DFT results

crystal & space group & case & functional & result \\
\hline
BiZnO2F & P4mm & - & r2SCAN+rVV10 & S_vib at 50 K 14.5 J/(mol K); S_vib at 100 K 42.5 J/(mol K); S_vib at 200 K 92.5 J/(mol K); S_vib at 298 K 131.5 J/(mol K); S_vib at 600 K 210.5 J/(mol K); S_vib at 1000 K 272.5 J/(mol K) \\
ZrV₄W & F4̄3m, no. 216 & - & PBEsol+DMFT & Sommerfeld parameter γ 30.876 mJ/(mol K²) \\
Am₂PN₄ & Pnma, no. 62 & - & r2SCAN & energy above the convex hull 0.0 meV per atom; cohesive energy per atom 4.96 eV/atom; Fermi-level density of states 0.55 per eV per atom; band value of the electronic specific heat coefficient 9.10 mJ/(mol K²); density ρ 10.78 g cm⁻³; energy of formation including the spin-orbit interaction -1.156 eV/atom \\
CaCu₂Al₃ & P6/mmm, no. 191 & - & r2SCAN, harmonic, at constant volume & harmonic heat capacity at 298 K by r2SCAN 136.8 J/(mol K) \\
LiNiNp₂S₅ & Cmc2₁, no. 36 & - & r2SCAN & energy above the convex hull 59 meV per atom; cohesive energy per atom 4.86 eV/atom; Fermi-level density of states 0.44 per eV per atom; band value of the electronic specific heat coefficient 9.27 mJ/(mol K²); density ρ 6.70 g cm⁻³; energy of formation including the spin-orbit interaction -1.527 eV/atom \\
Pu₃F₈ & Pm3̄m, no. 221 & - & r2SCAN+U & energy above the convex hull 89 meV per atom; Fermi-level density of states 0.75 per eV per atom; band value of the electronic specific heat coefficient 19.6 mJ/(mol K²); density ρ 7.77 g cm⁻³; N(E_F) including spin-orbit coupling 0.75 per eV per atom \\
Mn₃FeN₄ & I4̄2m, no. 121 & - & r2SCAN & energy above the convex hull 69 meV per atom; cohesive energy per atom 4.60 eV/atom; Fermi-level density of states 0.21 per eV per atom; band value of the electronic specific heat coefficient 3.84 mJ/(mol K²); density ρ 5.21 g cm⁻³ \\
A15 V3Pb & Pm-3n & - & PBEsol+DMFT & Sommerfeld parameter γ 19.156 mJ/(mol K²) \\
PtO2(O2) & C2/m & - & r2SCAN+rVV10 & heat capacity at 50 K and constant volume 32.0 J/(mol K); heat capacity at 100 K and constant volume 53.0 J/(mol K); heat capacity at 200 K and constant volume 77.0 J/(mol K); heat capacity at 298 K and constant volume 93.0 J/(mol K); heat capacity at 600 K and constant volume 112.0 J/(mol K); heat capacity at 1000 K and constant volume 119.0 J/(mol K) \\
Mg₂Ru₂As & P4/mbm, no. 127 & - & r2SCAN & energy above the convex hull 124 meV per atom; cohesive energy per atom 4.07 eV/atom; Fermi-level density of states 0.28 per eV per atom; band value of the electronic specific heat coefficient 3.35 mJ/(mol K²); density ρ 6.53 g cm⁻³ \\
CuInGeSe₄ & I4̄, no. 82 & - & r2SCAN+rVV10 & S_vib at 50 K 40.6 J/(mol K); S_vib at 100 K 104.3 J/(mol K); S_vib at 200 K 201.6 J/(mol K); S_vib at 298 K 266.0 J/(mol K); S_vib at 600 K 384.3 J/(mol K); S_vib at 1000 K 472.5 J/(mol K) \\
Ba₂CoAuN & P4/mmm, no. 123 & (001) plane strained biaxially by +1% & PBEsol+DMFT & Sommerfeld parameter γ 36.470 mJ/(mol K²) \\
PtV4S8 & P63/mmc & - & r2SCAN & energy above the convex hull 104 meV per atom; cohesive energy per atom 4.64 eV/atom; Fermi-level density of states 0.40 per eV per atom; band value of the electronic specific heat coefficient 12.3 mJ/(mol K²); density ρ 5.09 g cm⁻³; energy of formation including the spin-orbit interaction -0.950 eV/atom \\
Ir5CoNi2 & I4/mmm & - & PBEsol+DMFT & Sommerfeld parameter γ 47.936 mJ/(mol K²) \\
BaAl₂ & Fd3̄m, no. 227 & - & r2SCAN & energy above the convex hull 59 meV per atom; cohesive energy per atom 3.31 eV/atom; Fermi-level density of states 0.52 per eV per atom; band value of the electronic specific heat coefficient 3.69 mJ/(mol K²); density ρ 4.13 g cm⁻³ \\
LaRh2Ga2 & P4/nmm & - & r2SCAN & energy above the convex hull 12 meV per atom; cohesive energy per atom 4.99 eV/atom; Fermi-level density of states 0.46 per eV per atom; band value of the electronic specific heat coefficient 5.40 mJ/(mol K²); density ρ 8.54 g cm⁻³ \\
WPd₃ & P6₃/mmc, no. 194 & - & PBEsol+DMFT & Sommerfeld parameter γ 7.676 mJ/(mol K²) \\
tetragonal thulium pyrogermanate (Tm2Ge2O7) & - & - & r2SCAN & S_vib at 50 K 15 J/(mol K); S_vib at 100 K 57 J/(mol K); S_vib at 200 K 146 J/(mol K); S_vib at 298 K 220 J/(mol K); S_vib at 600 K 382 J/(mol K); S_vib at 1000 K 514 J/(mol K) \\
Ba₂GeN & Pnma, no. 62 & - & r2SCAN+rVV10 & energy above the convex hull 25 meV per atom; cohesive energy per atom 4.06 eV/atom; Fermi-level density of states 0.73 per eV per atom; band value of the electronic specific heat coefficient 6.88 mJ/(mol K²); density ρ 5.45 g cm⁻³ \\
La₃Pd₉PtB₂ & P3̄m1, no. 164 & - & r2SCAN & energy above the convex hull 82 meV per atom; cohesive energy per atom 5.13 eV/atom; Fermi-level density of states 0.31 per eV per atom; band value of the electronic specific heat coefficient 11.1 mJ/(mol K²); density ρ 9.69 g cm⁻³; energy of formation including the spin-orbit interaction -0.674 eV/atom \\
Ca₂GaSn₄ & I4/mmm, no. 139 & - & r2SCAN & energy above the convex hull 140 meV per atom; cohesive energy per atom 3.21 eV/atom; Fermi-level density of states 0.52 per eV per atom; band value of the electronic specific heat coefficient 8.47 mJ/(mol K²); density ρ 5.38 g cm⁻³; energy of formation including the spin-orbit interaction -0.351 eV/atom \\
Sr₂MgMoO₆ (strontium magnesium molybdate) & I4/m, no. 87 & element: Sr & r2SCAN+U, harmonic, at constant volume & phonon heat capacity at 298 K in the harmonic approximation (r2SCAN+U) 196 J/(mol K) \\
Sc₄IrPd₂Sn & R3̄m, no. 166 & - & r2SCAN & energy above the convex hull 34 meV per atom; cohesive energy per atom 5.24 eV/atom; Fermi-level density of states 0.52 per eV per atom; band value of the electronic specific heat coefficient 9.76 mJ/(mol K²); density ρ 7.82 g cm⁻³; energy of formation including the spin-orbit interaction -0.901 eV/atom \\
Ca₆Fe₂Sn₇ & C2/m, no. 12 & - & r2SCAN & energy above the convex hull 98 meV per atom; cohesive energy per atom 3.49 eV/atom; Fermi-level density of states 0.31 per eV per atom; band value of the electronic specific heat coefficient 10.8 mJ/(mol K²); density ρ 4.83 g cm⁻³; energy of formation including the spin-orbit interaction -0.513 eV/atom \\